Calculated properties

Task: estimate the CHGNet 0.3.0 (machine-learned potential) result for Fe<sub>2</sub>BiLaO<sub>6</sub> [R3, No. 146].
Answer: conventional cell volume (hexagonal axes, Z = 3) 380.9 Å³

Q: What does PET-OMAD-S (machine-learned potential) give for IrHf<sub>2</sub> [I4/mmm, No. 139]?
A: The conventional cell volume (6 atoms) is 109.5 Å³ and the volume per atom is 18.24 Å³.

Task: estimate the DFT-LDA result for Bi2Nb2TeSe7 [Pm].
Answer: conventional cell volume (12 atoms) 312.6 Å³

Task: estimate the DFT (PBEsol) result for PbRuSr<sub>2</sub>O<sub>6</sub> [I4/m, No. 87].
Answer: conventional cell volume 275.4 Å³, number of formula units Z 2 and volume per atom 13.77 Å³

Task: estimate the r2SCAN+rVV10 result for Pu<sub>4</sub>KBr<sub>8</sub> [R-3m, No. 166].
Answer: conventional cell volume (hexagonal axes) 1306 Å³, number of formula units Z 3 and volume per atom 33.49 Å³

Q: What does HSE06 hybrid DFT give for Ga2AlAsS3 [Cm]?
A: The conventional cell volume is 319.0 Å³ and the number of formula units Z is 2.

Task: estimate the revTPSS result for Cu<sub>5</sub>AgP [P4/mmm, No. 123].
Answer: conventional cell volume 90.20 Å³ and number of atoms in the cell 7

Q: What does AM05 give for ZnCdMgTe<sub>3</sub> [Imm2, No. 44]?
A: The conventional cell volume (12 atoms) is 386.3 Å³.

Q: What does MS-PBEl give for MoSi<sub>5</sub>C<sub>6</sub> [P3m1, No. 156]?
A: The conventional cell volume (Z = 1) is 130.4 Å³.

Task: estimate the r2SCAN meta-GGA result for V<sub>3</sub>Cd<sub>3</sub>RbO<sub>11</sub> [P2<sub>1</sub>/c, No. 14].
Answer: conventional cell volume (Z = 4) 1025 Å³

Q: What does PET-OMat-S (machine-learned potential) give for FeMn<sub>2</sub>As [F-43m, No. 216]?
A: The conventional cell volume (16 atoms) is 186.8 Å³.

Task: estimate the r2SCAN meta-GGA result for CsTl2Br2Cl [I4/mmm].
Answer: conventional cell volume (12 atoms) 469.9 Å³ and volume per atom 39.16 Å³

Q: What does r2SCAN meta-GGA give for SnInCdMgSr [C2, No. 5]?
A: The conventional cell volume (Z = 2) is 276.4 Å³ and the volume per atom is 27.64 Å³.

Task: estimate the r2SCAN meta-GGA result for M-TaYO<sub>4</sub>.
Answer: conventional cell volume 295.1 Å³, number of formula units Z 4 and volume per atom 12.30 Å³

Q: What does PBE+U give for Mg2VFeO5 [C2]?
A: The conventional cell volume is 392.8 Å³ and the number of atoms in the cell is 36.

Q: What does r2SCAN+rVV10 give for AlGaS<sub>3</sub> [Cc, No. 9]?
A: The conventional cell volume is 429.0 Å³ and the number of atoms in the cell is 20.